Task: estimate the r2SCAN + SOC result for hole-type charge carriers in HgMg3Se4 (P-43m, no. 215).
Answer: thermoelectric power (TEP) at 300 K with doping of 1e+18 per cubic centimetre 584 μV K⁻¹, thermoelectric power (TEP) at 300 K with doping of 1e+19 per cubic centimetre 388 μV K⁻¹, thermoelectric power (TEP) at 300 K with doping of 1e+20 per cubic centimetre 201 μV K⁻¹ and thermoelectric power (TEP) at 300 K with doping of 1e+21 per cubic centimetre 75 μV K⁻¹

Q: What does HSE06 + SOC give for conduction-band electrons in NbCu3Se2S2 (Cmm2, no. 35)?
A: The thermoelectric power (TEP) at 300 K with doping of 1e+18 per cubic centimetre is -603 μV K⁻¹, the thermoelectric power (TEP) at 300 K with doping of 1e+19 per cubic centimetre is -406 μV K⁻¹, the thermoelectric power (TEP) at 300 K with doping of 1e+20 per cubic centimetre is -217 μV K⁻¹ and the thermoelectric power (TEP) at 300 K with doping of 1e+21 per cubic centimetre is -73 μV K⁻¹.

Task: estimate the r2SCAN + SOC result for holes in Ca2HfS4 (Cmmm).
Answer: thermoelectric power (TEP) at 300 K with doping of 1e+18 per cubic centimetre 480 μV K⁻¹, thermoelectric power (TEP) at 300 K with doping of 1e+19 per cubic centimetre 288 μV K⁻¹, thermoelectric power (TEP) at 300 K with doping of 1e+20 per cubic centimetre 145 μV K⁻¹ and thermoelectric power (TEP) at 300 K with doping of 1e+21 per cubic centimetre 92 μV K⁻¹

Q: What does HSE06 + SOC give for conduction-band electrons in GeSiSe3 (C2/m, no. 12)?
A: The thermoelectric power (TEP) at 300 K with doping of 1e+18 per cubic centimetre is -425 μV K⁻¹, the thermoelectric power (TEP) at 300 K with doping of 1e+19 per cubic centimetre is -231 μV K⁻¹, the thermoelectric power (TEP) at 300 K with doping of 1e+20 per cubic centimetre is -75 μV K⁻¹ and the thermoelectric power (TEP) at 300 K with doping of 1e+21 per cubic centimetre is -38 μV K⁻¹.

Q: What does r2SCAN+U + SOC give for holes in MgNiO3 (R-3)?
A: The thermoelectric power (TEP) at 300 K with doping of 1e+18 per cubic centimetre is 812 μV K⁻¹, the thermoelectric power (TEP) at 300 K with doping of 1e+19 per cubic centimetre is 614 μV K⁻¹, the thermoelectric power (TEP) at 300 K with doping of 1e+20 per cubic centimetre is 416 μV K⁻¹ and the thermoelectric power (TEP) at 300 K with doping of 1e+21 per cubic centimetre is 219 μV K⁻¹.

Task: estimate the r2SCAN + SOC result for hole-type charge carriers in Ga4CdSb4S (R3m, no. 160) (remark: The undoped crystal's own electrons and holes change the coefficient by 10 μV/K or more up to 10¹⁸ per cm³ at 600 K and up to 10¹⁹ at 900 K, and the second set's often at heavier doping and lower temperature too. Those values, of which some even have their sign reversed, hang on the gap, and on giving electrons and holes the same relaxation time. r2SCAN usually makes a gap too narrow. HSE06 gives these bands a gap of 0.55 eV).
Answer: thermoelectric power (TEP) at 300 K with doping of 1e+18 per cubic centimetre 297 μV K⁻¹, thermoelectric power (TEP) at 300 K with doping of 1e+19 per cubic centimetre 118 μV K⁻¹ and thermoelectric power (TEP) at 300 K with doping of 1e+20 per cubic centimetre 35 μV K⁻¹

Task: estimate the r2SCAN + SOC result for conduction-band electrons in SnSr4S5 (I4, no. 79).
Answer: thermoelectric power (TEP) at 300 K with doping of 1e+18 per cubic centimetre -498 μV K⁻¹, thermoelectric power (TEP) at 300 K with doping of 1e+19 per cubic centimetre -304 μV K⁻¹, thermoelectric power (TEP) at 300 K with doping of 1e+20 per cubic centimetre -134 μV K⁻¹ and thermoelectric power (TEP) at 300 K with doping of 1e+21 per cubic centimetre -66 μV K⁻¹

Q: What does HSE06 + SOC give for conduction-band electrons in iron diarsenide (Pnnm, no. 58)?
A: The thermoelectric power (TEP) at 300 K with doping of 1e+18 per cubic centimetre is -585 μV K⁻¹, the thermoelectric power (TEP) at 300 K with doping of 1e+19 per cubic centimetre is -388 μV K⁻¹, the thermoelectric power (TEP) at 300 K with doping of 1e+20 per cubic centimetre is -198 μV K⁻¹ and the thermoelectric power (TEP) at 300 K with doping of 1e+21 per cubic centimetre is -61 μV K⁻¹.